Calculated properties

formula, space group, method, result
ScMg4, I4/mmm, r2SCAN, bulk modulus B 43 GPa
triclinic TiTeSe2S2, P-1, rVV10, formation energy -0.61 eV atom⁻¹